{"compound": "Ba5Al2Ge7", "space_group": "C2/m, No. 12", "method": "DFT (r2SCAN)", "⟨q_Bader⟩(Ba) [e]": 1.22, "⟨q_Bader⟩(Al) [e]": 1.20, "⟨q_Bader⟩(Ge) [e]": -1.21}
{"compound": "CoFe5(PO4)6", "space_group": "R3", "method": "r2SCAN+U", "⟨q_Bader⟩(Co) [e]": 1.86, "⟨q_Bader⟩(Fe) [e]": 2.05, "⟨q_Bader⟩(P) [e]": 3.90, "⟨q_Bader⟩(O) [e]": -1.48}
{"compound": "Ag2HgIrF8", "space_group": "P2/m, No. 10", "method": "DFT (r2SCAN)", "⟨q_Bader⟩(Ag) [e]": 0.86, "⟨q_Bader⟩(Hg) [e]": 1.29, "⟨q_Bader⟩(Ir) [e]": 2.13, "⟨q_Bader⟩(F) [e]": -0.64}
{"compound": "B4H10", "space_group": "P21/c, No. 14", "method": "r2SCAN+rVV10", "⟨q_Bader⟩(B) [e]": 1.52, "⟨q_Bader⟩(H) [e]": -0.61}
{"compound": "Ba4Cu3Al", "space_group": "Pmm2, No. 25", "method": "DFT (r2SCAN)", "⟨q_Bader⟩(Ba) [e]": 0.99, "⟨q_Bader⟩(Cu) [e]": -1.17, "⟨q_Bader⟩(Al) [e]": -0.45}
{"compound": "HgIn2ICl", "space_group": "C2/m, No. 12", "method": "r2SCAN+rVV10", "⟨q_Bader⟩(Hg) [e]": -0.09, "⟨q_Bader⟩(In) [e]": 0.69, "⟨q_Bader⟩(I) [e]": -0.56, "⟨q_Bader⟩(Cl) [e]": -0.73}
{"compound": "Ag2MgSnTe4", "space_group": "I-42m, No. 121", "method": "r2SCAN+rVV10", "⟨q_Bader⟩(Ag) [e]": 0.13, "⟨q_Bader⟩(Mg) [e]": 1.59, "⟨q_Bader⟩(Sn) [e]": 0.83, "⟨q_Bader⟩(Te) [e]": -0.67}
{"compound": "MgAgAl", "space_group": "Amm2, No. 38", "method": "DFT (r2SCAN)", "⟨q_Bader⟩(Mg) [e]": 1.55, "⟨q_Bader⟩(Ag) [e]": -1.67, "⟨q_Bader⟩(Al) [e]": 0.12}